Computed values

TiTaO4 (#13) by OFR2 → total spin moment 1.00 μB/formula unit
Ti4Ta3V (#229) by r²SCAN → total magnetic moment 0.00 μB per formula unit
CoPt3 (#221) by GGA-PBEsol → total spin moment per formula unit 2.83 μB
Cr8Al3B6 (Cmmm) by r²SCAN (remark: the magnetic order is undecided) → magnetic moment 3.19 μB/formula unit
rock salt ZnS (#225) by r²SCAN → total spin moment per formula unit 0.00 μB
Rb5CoO2Se (#123) by r2SCAN+rVV10 → net magnetic moment per f.u. 0.00 μB
CoIBr (#9) by r2SCAN+U → net magnetic moment 0.00 μB/formula unit
Zr2FeCo (#123) by SCAN → magnetic moment 1.33 μB/formula unit
Zr2WGe2 (#127) by r²SCAN → magnetic moment 0.00 μB/formula unit
Co4AlSiO8 (#216) by GGA-PBE (remark: another spin order may be lower) → total spin moment 13.00 μB per formula unit
1T-CrS2 by r2SCAN+rVV10 → total spin moment 2.12 μB per formula unit
GaCrMo2O8 (#71) by r2SCAN+U → magnetic moment 5.00 μB per formula unit
PtGaS (#14) by HSE → magnetic moment 0.00 μB per formula unit
CsNaTiO3 (#107) by r²SCAN → total spin moment 0.00 μB/formula unit
CsTh2As3 (#187) by r2SCAN+rVV10 → magnetic moment 0.00 μB/formula unit
xenotime-type ScAsO4 by r2SCAN+rVV10 → total spin moment per formula unit 0.00 μB
Co2PdS3 (#131) by r2SCAN+rVV10 → net moment 0.00 μB/formula unit
Li3La3Sb4 (#220) by r²SCAN → net moment 0.00 μB/formula unit
Hf5Si3 (#193) by r²SCAN → magnetic moment 0.00 μB/formula unit
Mo16Ni31Sb (#42) by r²SCAN → net moment per formula unit 0.00 μB
YTiO3Br (#12) by r²SCAN → net magnetic moment per f.u. 0.00 μB
TlMnO2 (#12) by r2SCAN+U+rVV10 → net magnetic moment 0.00 μB/formula unit
Ir2WO6 (P321) by r2SCAN+U → total magnetic moment 0.00 μB/formula unit
Ce2Mn2Cu15 (R-3m) by GGA-PBE → total magnetic moment 0.00 μB per formula unit
RbMnF4 (#127) by r2SCAN+U → magnetic moment 4.00 μB/formula unit
AlB3O6 (#15) by r²SCAN → magnetic moment 0.00 μB per formula unit
ZnGa2O2 (#2) by r²SCAN → total magnetic moment 0.00 μB per formula unit
ReO3-type WO3 by r2SCAN+U → total spin moment 0.00 μB/formula unit
trirutile Cr2WO6 by r2SCAN+U → magnetic moment 0.00 μB per formula unit
(NH4)2ThW6(S2)6S2Cl14 (R-3) by HSE06+D3 → magnetic moment per formula unit 0.00 μB
CsPd2H (#227) by GGA-PBEsol → total spin moment 0.00 μB/formula unit
LaYO3 (#161) by HSEsol → net moment 0.00 μB/formula unit